DFT results

Q: What does hybrid DFT (HSE06) give for a H atom occupying an O site (HO) in glassy Al40O60 (at.%) (site-averaged) (remark: this method missed its lab check; a learned potential made the glass; only 2 of 6 sites gave a value)?
A: The E_t − E_V, vertical transition 0 → -1 is 5.76 eV and the vertical trap depth below the conduction band edge for q = 0 → -1 is -0.41 eV.